amorphous W$_{0.8}$La$_{0.2}$ alloy
functional: r2SCAN
remark: a learned potential made the glass; the alloy has partly unmixed; this method failed its lab check
thermal conductivity at 300 K: 5.32 W m-1 K-1
electronic contribution to the thermal conductivity at 300 K: 4.93 W m-1 K-1
κ$_{lat}$ at T = 300 K: 0.38 W m-1 K-1

a-N$_{13}$Ta$_{61}$Zr$_{26}$
functional: r2SCAN
remark: a learned potential made the glass; some cells are partly ordered; this method failed its lab check
thermal conductivity at 300 K: 4.67 W m-1 K-1
electronic contribution to the thermal conductivity at 300 K: 4.20 W m-1 K-1
κ$_{lat}$ at T = 300 K: 0.46 W m-1 K-1